DFT results

zircon-type LuPO4 [I41/amd]; MS2; conventional cell volume: 275.5 Å³; number of atoms in the cell: 24; volume per atom: 11.48 Å³
monoclinic Y4PO4Cl [C2/m]; SevenNet-0 (machine-learned potential); conventional cell volume (20 atoms): 359.7 Å³; volume per atom: 17.99 Å³
tetragonal AgKPo [P4/nmm]; PBEsol; conventional cell volume (6 atoms): 188.9 Å³
YHf2N4 [I-42d]; r2SCAN; conventional cell volume (28 atoms): 324.0 Å³; volume per atom: 11.57 Å³
tetragonal Y4CSe3 [I4/mmm]; r2SCAN; conventional cell volume (Z = 2): 358.4 Å³; volume per atom: 22.40 Å³
In3Ag5O4 [C2/m]; MACE-MPA-0 (machine-learned potential); conventional cell volume: 471.4 Å³; number of atoms in the cell: 24; volume per atom: 19.64 Å³
hexagonal TiAl2Ac2BaO9 [P63/mmc]; r2SCAN; conventional cell volume (Z = 2): 364.2 Å³
Ir2Se2BrCl [P2/m]; r²SCAN+rVV10; conventional cell volume: 258.0 Å³; number of atoms in the cell: 12
monoclinic BiRuAs [P21/c]; r2SCAN; conventional cell volume (12 atoms): 254.8 Å³; volume per atom: 21.23 Å³
orthorhombic Ga3ZnSi4 [Imm2]; PET-OMAD-S (machine-learned potential); conventional cell volume: 264.2 Å³; number of formula units Z: 2
HfGa2Al3 [P-4m2]; TM; conventional cell volume: 103.6 Å³; number of formula units Z: 1
tetragonal InPdY2 [P4/mmm]; r2SCAN; conventional cell volume (4 atoms): 96.36 Å³; volume per atom: 24.09 Å³
beta-Si3N4 [P63/m]; PBE; conventional cell volume (Z = 2): 148.7 Å³
Lu2Co17B3 [R-3m]; PBE; conventional cell volume (hexagonal axes): 771.5 Å³; number of formula units Z: 3
trigonal TiCl2 [P-3m1]; LDA; conventional cell volume: 53.50 Å³; number of atoms in the cell: 3
monoclinic MoWS2Te2 [P2/m]; r²SCAN+D3(BJ); conventional cell volume: 258.0 Å³; number of formula units Z: 2